Computed values

Crystal & Symmetry & Method & Cell volume V [Å³] & Number of formula units Z \\
\hline
KFeO$_{3}$ & Pm-3m & r2SCAN & 55.23 & 1 \\